1. La2Ti2O7 [Cmc21]: r2SCAN meta-GGA crystal density 5.78 g/cm3, signed distance to the hull of all other phases (positive above) 6 meV atom⁻¹, cohesive energy 7.01 eV atom⁻¹ [measured: La2Ti2O7 (P21): density = 5.6 g/cm³]
2. Ti3VCo2B4 [Cmmm]: r2SCAN meta-GGA crystal density 5.79 g/cm3, signed distance to the hull of all other phases (positive above) 31 meV atom⁻¹, cohesive energy 6.07 eV atom⁻¹, DOS(E_F) 0.40 per eV per atom
3. CuAlP2Se6 [R3]: r2SCAN+rVV10 crystal density 4.51 g/cm3, signed distance to the hull of all other phases (positive above) -18 meV atom⁻¹, cohesive energy 3.48 eV atom⁻¹
4. Sr2FeRuO6 [I4/mmm]: r2SCAN meta-GGA crystal density 5.88 g/cm3, signed distance to the hull of all other phases (positive above) 6 meV atom⁻¹
5. RbAgC2 [P4/mmm]: r2SCAN meta-GGA crystal density 3.38 g/cm3, signed distance to the hull of all other phases (positive above) 359 meV atom⁻¹, cohesive energy 4.39 eV atom⁻¹
6. Ca2MnOsO6 [P2_1/c]: r2SCAN meta-GGA crystal density 6.26 g/cm3, signed distance to the hull of all other phases (positive above) 20 meV atom⁻¹, cohesive energy 5.58 eV atom⁻¹, DOS(E_F) 0.11 per eV per atom
7. Ta4MoOs3 [Im-3m]: DFT (PBE) crystal density 17.70 g/cm3, signed distance to the hull of all other phases (positive above) 16 meV atom⁻¹, cohesive energy 8.32 eV atom⁻¹, DOS(E_F) 0.84 per eV per atom
8. Cs2LiGaP2 [Ibam]: rev-vdW-DF2 crystal density 4.16 g/cm3
9. ordered CsI0.8Br0.2 [Imm2]: r2SCAN+rVV10 crystal density 4.45 g/cm3, signed distance to the hull of all other phases (positive above) 24 meV atom⁻¹, cohesive energy 2.95 eV atom⁻¹
10. Ra4CuO5 [Cmcm]: r2SCAN+rVV10 crystal density 8.35 g/cm3, signed distance to the hull of all other phases (positive above) 17 meV atom⁻¹, cohesive energy 4.79 eV atom⁻¹
11. MgGa2 [Pnma]: r2SCAN meta-GGA crystal density 4.97 g/cm3, cohesive energy 2.52 eV atom⁻¹, DOS(E_F) 0.333 per eV per atom
12. TlBiFeO3Cl [P4/nmm]: r2SCAN+U+rVV10 crystal density 7.74 g/cm3, signed distance to the hull of all other phases (positive above) 92 meV atom⁻¹
13. V2C [P-3m1]: DFT (PBEsol) crystal density 5.967 g/cm3, mean NN distance 2.004 Å, unit-cell parameter a 2.859 Å, unit-cell parameter c 4.478 Å, ⟨d⟩ from the V site to its 3 NNs 2.004 Å [measured: density = 5.75 g/cm³ (Mo2C type, x-ray), a = 2.9, c = 4.587 Å (Mo2C type)]
14. HfRhAu [P4/nmm]: r2SCAN meta-GGA crystal density 15.27 g/cm3, cohesive energy 5.80 eV atom⁻¹, DOS(E_F) 0.51 per eV per atom
15. RaBa2WO6 [I4/m]: r2SCAN meta-GGA crystal density 7.46 g/cm3, cohesive energy 5.88 eV atom⁻¹
16. B2 iron rhodium: r2SCAN meta-GGA crystal density 9.84 g/cm3, signed distance to the hull of all other phases (positive above) -33 meV atom⁻¹, cohesive energy 5.29 eV atom⁻¹, DOS(E_F) 0.86 per eV per atom
17. Sc5As3P [P4/nmm]: r2SCAN meta-GGA crystal density 4.43 g/cm3, signed distance to the hull of all other phases (positive above) 37 meV atom⁻¹, cohesive energy 5.01 eV atom⁻¹, DOS(E_F) 0.27 per eV per atom
18. zirconium oxide [P6_3/mmc]: DFT (PBE) crystal density 2.46 g/cm3, signed distance to the hull of all other phases (positive above) 156 meV atom⁻¹, cohesive energy 7.41 eV atom⁻¹ [measured: ZrO2 (phase not stated): density = 5.8 g/cm³ (engineering ceramic), cohesive energy = 7.573 eV per atom (heats of formation)]
19. SrZnNF [R-3m]: r2SCAN meta-GGA crystal density 5.33 g/cm3, signed distance to the hull of all other phases (positive above) 86 meV atom⁻¹, cohesive energy 4.01 eV atom⁻¹
20. ordered Cd0.25Zn0.75O [Cm]: DFT (PBEsol) crystal density 6.009 g/cm3, mean NN distance 1.996 Å, unit-cell parameter a 12.19 Å, b-axis lattice constant 3.310 Å, unit-cell parameter c 5.767 Å, conventional unit cell angle β 117.8 deg
21. ZnTaO3F [Pc]: r2SCAN+rVV10 crystal density 7.65 g/cm3, signed distance to the hull of all other phases (positive above) 20 meV atom⁻¹, cohesive energy 6.01 eV atom⁻¹
22. HgNiF6 [R-3m]: r2SCAN+U crystal density 6.71 g/cm3
23. CsCoFeO4 [P31c]: r2SCAN+U crystal density 4.05 g/cm3
24. Ba3RhPt2As3 [P-62m]: r2SCAN meta-GGA crystal density 8.06 g/cm3, cohesive energy 4.55 eV atom⁻¹, DOS(E_F) 0.98 per eV per atom